Computed values

We ran DFT-PBEsol on Ru2As2TeSe (space group P-1) and found that its calculated energy band gap is 0.67 eV. When tetragonal BiZnBaF (space group P4/nmm) is calculated with r2SCAN+rVV10 (remark: has imaginary modes), the lowest phonon frequency ω_min (imaginary shown as negative) is -23 cm-1.